DFT results

* Nb₂Ta₂Ti₂C₃ (C2/m, #12), -0.75% biaxial strain in the (001) plane: r2SCAN meta-GGA maximum first-shell bond length around tantalum 2.174 Å, relative change in the (001) interplanar spacing 0.634 %